First-principles data

- B3PAsSb (P3m1, #156): PET-MAD-S 1.6 (machine-learned potential) (remark: without LO-TO splitting) highest zone-center phonon 742 cm⁻¹
- Ga4NP2As (R3m): SevenNet-l3i5 (machine-learned potential) (remark: without LO-TO splitting) highest zone-center phonon 457 cm⁻¹